{"formula": "α-SnO", "sg": "P4/nmm", "case": "holes in the valence band", "xc": "HSE06 + SOC", "thermoelectric power (TEP) at 600 K with doping of 1e+18 per cubic centimetre [uV/K]": -160, "thermoelectric power (TEP) at 600 K with doping of 1e+19 per cubic centimetre [uV/K]": 114, "thermoelectric power (TEP) at 600 K with doping of 1e+20 per cubic centimetre [uV/K]": 233, "thermoelectric power (TEP) at 600 K with doping of 1e+21 per cubic centimetre [uV/K]": 63}
{"formula": "AuCsF₆", "sg": "R3̄", "case": "holes in the valence band", "xc": "HSE06 + SOC", "remark": "The holes are so heavy that they may hop rather than move in bands, which the calculation assumes", "thermoelectric power (TEP) at 600 K with doping of 1e+18 per cubic centimetre [uV/K]": 813, "thermoelectric power (TEP) at 600 K with doping of 1e+19 per cubic centimetre [uV/K]": 615, "thermoelectric power (TEP) at 600 K with doping of 1e+20 per cubic centimetre [uV/K]": 416, "thermoelectric power (TEP) at 600 K with doping of 1e+21 per cubic centimetre [uV/K]": 216}
{"formula": "AuAlTe", "sg": "C2/m", "case": "holes", "xc": "HSE06 + SOC", "thermoelectric power (TEP) at 600 K with doping of 1e+18 per cubic centimetre [uV/K]": -14, "thermoelectric power (TEP) at 600 K with doping of 1e+19 per cubic centimetre [uV/K]": -14, "thermoelectric power (TEP) at 600 K with doping of 1e+20 per cubic centimetre [uV/K]": -4, "thermoelectric power (TEP) at 600 K with doping of 1e+21 per cubic centimetre [uV/K]": 35}
{"formula": "La₃BO₃N₂", "sg": "Pnma", "case": "electrons as charge carriers", "xc": "HSE06 + SOC", "thermoelectric power (TEP) at 600 K with doping of 1e+18 per cubic centimetre [uV/K]": -520, "thermoelectric power (TEP) at 600 K with doping of 1e+19 per cubic centimetre [uV/K]": -324, "thermoelectric power (TEP) at 600 K with doping of 1e+20 per cubic centimetre [uV/K]": -145}
{"formula": "AlLiTe₂", "sg": "I4̄2d", "case": "electrons as charge carriers", "xc": "r²SCAN + SOC", "thermoelectric power (TEP) at 600 K with doping of 1e+18 per cubic centimetre [uV/K]": -580, "thermoelectric power (TEP) at 600 K with doping of 1e+19 per cubic centimetre [uV/K]": -386, "thermoelectric power (TEP) at 600 K with doping of 1e+20 per cubic centimetre [uV/K]": -214, "thermoelectric power (TEP) at 600 K with doping of 1e+21 per cubic centimetre [uV/K]": -97}
{"formula": "stannite-type InZn₂CuS₄", "case": "holes in the valence band", "xc": "HSE06 + SOC", "thermoelectric power (TEP) at 600 K with doping of 1e+18 per cubic centimetre [uV/K]": 692, "thermoelectric power (TEP) at 600 K with doping of 1e+19 per cubic centimetre [uV/K]": 494, "thermoelectric power (TEP) at 600 K with doping of 1e+20 per cubic centimetre [uV/K]": 301, "thermoelectric power (TEP) at 600 K with doping of 1e+21 per cubic centimetre [uV/K]": 136}
{"formula": "SnCaO₃", "sg": "Pnma", "case": "electrons as charge carriers", "xc": "r²SCAN + SOC", "thermoelectric power (TEP) at 600 K with doping of 1e+18 per cubic centimetre [uV/K]": -470, "thermoelectric power (TEP) at 600 K with doping of 1e+19 per cubic centimetre [uV/K]": -276, "thermoelectric power (TEP) at 600 K with doping of 1e+20 per cubic centimetre [uV/K]": -108}
{"formula": "Zn4B6O12Se", "sg": "I-43m", "case": "electrons", "xc": "HSE06 + SOC", "thermoelectric power (TEP) at 600 K with doping of 1e+18 per cubic centimetre [uV/K]": -490, "thermoelectric power (TEP) at 600 K with doping of 1e+19 per cubic centimetre [uV/K]": -295, "thermoelectric power (TEP) at 600 K with doping of 1e+20 per cubic centimetre [uV/K]": -122}
{"formula": "Hf₂Ba₃Se₇", "sg": "I4/mmm", "case": "electrons as charge carriers", "xc": "r²SCAN + SOC", "remark": "The undoped crystal's own electrons and holes change the coefficient by 10 μV/K or more up to 10¹⁸ per cm³ at 600 K and up to 10¹⁹ at 900 K, and the second set's often at heavier doping and lower temperature too. Those values hang on the gap, and on giving electrons and holes the same relaxation time. r2SCAN usually makes a gap too narrow. HSE06 gives these bands a gap of 0.94 eV", "thermoelectric power (TEP) at 600 K with doping of 1e+18 per cubic centimetre [uV/K]": -483, "thermoelectric power (TEP) at 600 K with doping of 1e+19 per cubic centimetre [uV/K]": -299, "thermoelectric power (TEP) at 600 K with doping of 1e+20 per cubic centimetre [uV/K]": -119}
{"formula": "Al₄CaO₇", "sg": "C2/c", "case": "holes in the valence band", "xc": "HSE06 + SOC", "remark": "The holes are so heavy that they may hop rather than move in bands, which the calculation assumes", "thermoelectric power (TEP) at 600 K with doping of 1e+18 per cubic centimetre [uV/K]": 805, "thermoelectric power (TEP) at 600 K with doping of 1e+19 per cubic centimetre [uV/K]": 607, "thermoelectric power (TEP) at 600 K with doping of 1e+20 per cubic centimetre [uV/K]": 408, "thermoelectric power (TEP) at 600 K with doping of 1e+21 per cubic centimetre [uV/K]": 210}
{"formula": "TiGeO₄", "sg": "Cmmm", "case": "holes in the valence band", "xc": "r²SCAN + SOC", "thermoelectric power (TEP) at 600 K with doping of 1e+18 per cubic centimetre [uV/K]": 654, "thermoelectric power (TEP) at 600 K with doping of 1e+19 per cubic centimetre [uV/K]": 456, "thermoelectric power (TEP) at 600 K with doping of 1e+20 per cubic centimetre [uV/K]": 263, "thermoelectric power (TEP) at 600 K with doping of 1e+21 per cubic centimetre [uV/K]": 100}
{"formula": "Ba₄O₃F₂", "sg": "C2/m", "case": "electrons as charge carriers", "xc": "r²SCAN + SOC", "thermoelectric power (TEP) at 600 K with doping of 1e+18 per cubic centimetre [uV/K]": -612, "thermoelectric power (TEP) at 600 K with doping of 1e+19 per cubic centimetre [uV/K]": -415, "thermoelectric power (TEP) at 600 K with doping of 1e+20 per cubic centimetre [uV/K]": -223, "thermoelectric power (TEP) at 600 K with doping of 1e+21 per cubic centimetre [uV/K]": -56}